Calculated properties

formula  symmetry  theory  result
AlKSe2  I-42d  MS-PBEl  conventional cell volume (Z = 4) 483.3 Å³
AlCuI4  I-4  PET-MAD-S 1.6 (machine-learned potential)  unit cell volume (Z = 2) 443.6 Å³
ordered InSe0.5S0.5  Cm  PBE+D3(BJ)  volume of the conventional unit cell (24 atoms) 667.1 Å³; volume per atom 27.80 Å³
Cu2O11V4  C2/m  r2SCAN+rVV10  conventional cell volume 366.2 Å³; number of atoms in the cell 34; volume per atom 10.77 Å³
RuTa6W5  Immm  HISS  unit cell volume 395.8 Å³; number of atoms in the cell 24; volume per atom 16.49 Å³
Cr2B3  Cmcm  MACE-MPA-0 (machine-learned potential)  unit cell volume 155.6 Å³; number of atoms in the cell 20
In2HfF6  P-3m1  DFT-r2SCAN  volume of the unit cell (Z = 1) 190.2 Å³
MgZn5O6  Cm  DFT (LDA)  volume of the unit cell (Z = 2) 277.5 Å³; volume per atom 11.56 Å³
BGe2Ta  R3m  PET-OMat-S (machine-learned potential)  unit-cell volume (hexagonal axes) 186.4 Å³; number of atoms in the cell 12; volume per atom 15.53 Å³
zinc metagermanate (ZnGeO3)  Cm  SevenNet-0 (machine-learned potential)  unit cell volume 229.6 Å³; number of atoms in the cell 20; volume per atom 11.48 Å³
AgI4Li2Na  Aem2  DFT-r2SCAN  unit-cell volume (32 atoms) 1156 Å³
La2YLuO6  Pm  DFT (LDA)  volume of the conventional unit cell (10 atoms) 139.0 Å³; volume per atom 13.90 Å³
As4Cu4Ge3SiZr4  I-42m  PET-OMat-S (machine-learned potential)  conventional cell volume 533.3 Å³; number of formula units Z 2; volume per atom 16.67 Å³
potassium lanthanum sulfide (KLaS2)  R-3m  r2SCAN+rVV10  cell volume (hexagonal axes, 12 atoms) 343.9 Å³; volume per atom 28.66 Å³
MgNi4P2  R-3m  r2SCAN+rVV10  unit cell volume (hexagonal axes) 260.1 Å³; number of atoms in the cell 21
Si2TaTi  Amm2  r2SCAN+SOC  cell volume 119.0 Å³; number of atoms in the cell 8
Re4TaTi  F-43m  DFT-PBEsol  unit cell volume 383.5 Å³; number of formula units Z 4
C2VW  P-6m2  PET-MAD-S 1.6 (machine-learned potential)  unit cell volume (4 atoms) 45.57 Å³
Co4HfZrSiGe3  Amm2  DFT-PBE  unit cell volume 290.3 Å³; number of formula units Z 2
Cs2N4WZr  I-4  DFT-PBE  unit-cell volume (16 atoms) 352.8 Å³
lithium persulfide (LiS)  P63/mmc  MACE-MPA-0 (machine-learned potential)  conventional cell volume 131.5 Å³; number of atoms in the cell 8
B11 AuTi  -  PET-OMAD-S (machine-learned potential)  cell volume 65.57 Å³; number of formula units Z 2; volume per atom 16.39 Å³
CrF3Tl  P4/mbm  r2SCAN+U  cell volume V 153.7 Å³; number of formula units Z 2
K3NpO8Ti2  P-3m1  r2SCAN+U  volume of the unit cell 233.0 Å³; number of formula units Z 1
rock-salt lithium chloride  Fm-3m  PET-MAD-S 1.6 (machine-learned potential)  unit-cell volume (Z = 4) 134.2 Å³; volume per atom 16.78 Å³
Cd4Hg2SeTe5  P3m1  MACE-MPA-0 (machine-learned potential)  cell volume V (12 atoms) 430.9 Å³
beta-barium fluorozirconate  -  DFT-r2SCAN  cell volume (Z = 4) 480.0 Å³; volume per atom 15.00 Å³
CuAu-ordered GaInP2  P-4m2  GFN1-xTB (tight binding)  cell volume V 96.26 Å³; number of formula units Z 1
Al4HfNi2Zn  I4/mmm  DFT-r2SCAN  unit cell volume (16 atoms) 227.0 Å³; volume per atom 14.19 Å³
AuIn4Ni7  P-6m2  MACE-MPA-0 (machine-learned potential)  volume of the unit cell 179.5 Å³; number of formula units Z 1; volume per atom 14.96 Å³
Sc4LiCu  Cmmm  DFT-PBEsol  conventional cell volume (12 atoms) 238.3 Å³
Pb2W  P6222  DFT-PBEsol  cell volume 199.0 Å³; number of atoms in the cell 9